crystal & symmetry & theory & remark & result \\
\hline
BaCaAuBi & F-43m & r2SCAN and r2SCAN+rVV10 & signs depend on the cell's orientation & electrons' part of the Pockels coefficient (r41) 0.86 pm/V \\
Sc4Zr3O12 & P1 & r2SCAN meta-GGA & signs depend on the cell's orientation & electrons' part of the Pockels coefficient (r22) 0.08 pm/V; electrons' part of the Pockels coefficient (r32) -0.07 pm/V; electrons' part of the Pockels coefficient (r11) 0.05 pm/V; electrons' part of the Pockels coefficient (r12) -0.02 pm/V; electrons' part of the Pockels coefficient (r33) 0.01 pm/V; electrons' part of the Pockels coefficient (r43) -0.07 pm/V \\